Within SCAN, Be1 Na1 P1 (P63/mmc) is found to have a cell volume of 101.2 Å³, a number of formula units Z of 2 and a volume per atom of 16.87 Å³.

Within PET-OMat-S (machine-learned potential), Al1 B6 P7 (R3) is found to have a cell volume (hexagonal axes, 42 atoms) of 541.4 Å³.

Within HSE06, Ti2VCu (P42/mmc) is found to have a cell volume (Z = 2) of 114.9 Å³.

Co1 In1 Ni2 (P4/mmm) was studied in PET-OMat-S (machine-learned potential), where its cell volume (4 atoms) equals 53.00 Å³.

PbSnCTe (R3m) was studied in rev-vdW-DF2, where its cell volume (hexagonal axes, 12 atoms) equals 300.1 Å³ and its volume per atom equals 25.01 Å³.

Within PBEsol, BaAgAl4Si2 (R-3m) is found to have a cell volume (hexagonal axes, 24 atoms) of 517.2 Å³.

ordered Sn0.5Ge2.5Pb (R3m) was studied in r2SCAN, where its cell volume (hexagonal axes, 24 atoms) equals 699.6 Å³.

Within r2SCAN, simple cubic arsenic is found to have a cell volume (1 atom) of 19.81 Å³.

ordered LiAlSi0.5Ge0.5 (P-4m2) was studied in PBEsol, where its cell volume equals 104.0 Å³, its number of atoms in the cell equals 6 and its volume per atom equals 17.33 Å³.

Br2 F1 La1 (P63/mmc) was studied in r2SCAN+D3(BJ), where its cell volume equals 215.3 Å³, its number of atoms in the cell equals 8 and its volume per atom equals 26.91 Å³.

Hg1 I1 La1 O6 (P312) was studied in r2SCAN, where its cell volume (9 atoms) equals 134.7 Å³.

Within PBEsol, Be1 Ca1 H1 Sb1 (P3m1) is found to have a cell volume (Z = 1) of 67.01 Å³.

Within PBEsol, LiZnP (P63mc) is found to have a cell volume of 88.01 Å³ and a number of formula units Z of 2.

Li1 Sn1 Tb3 Te3 (Pm-3m) was studied in r2SCAN, where its cell volume (Z = 1) equals 236.2 Å³.

Within TM, HfZrCo4 (F-43m) is found to have a cell volume of 315.1 Å³, a number of formula units Z of 4 and a volume per atom of 13.13 Å³.

Cu1 P2 Sb1 Se6 (R-3) was studied in r2SCAN+rVV10, where its cell volume (hexagonal axes, Z = 6) equals 1490 Å³.

Cl1 F1 H1 Rb1 (Ima2) was studied in PBEsol, where its cell volume (Z = 4) equals 340.2 Å³.

Within r2SCAN+rVV10, ErOCl (R-3m) is found to have a cell volume (hexagonal axes, Z = 6) of 332.5 Å³ and a volume per atom of 18.47 Å³.

Within SevenNet-l3i5 (machine-learned potential), Al1 Sn2 (I4/mmm) is found to have a cell volume of 145.6 Å³ and a number of atoms in the cell of 6.

SrTiO3 (Amm2) was studied in rigid-ion Morse (force field) (remark: doubtful), where its cell volume equals 120.7 Å³ and its number of atoms in the cell equals 10.

Within r2SCAN, Sr2Al2O5 (P4/mmm) is found to have a cell volume (Z = 1) of 107.8 Å³ and a volume per atom of 11.97 Å³.

Within r2SCAN, La2 O4 Zn1 (I4/mmm) is found to have a cell volume (14 atoms) of 205.1 Å³ and a volume per atom of 14.65 Å³.

Within MACE-MPA-0 (machine-learned potential), scrutinyite-type tin dioxide is found to have a cell volume of 147.4 Å³, a number of formula units Z of 4 and a volume per atom of 12.29 Å³.

Ge3 Mg2 O8 (C2/m) was studied in r2SCAN+rVV10, where its cell volume equals 263.9 Å³ and its number of atoms in the cell equals 26.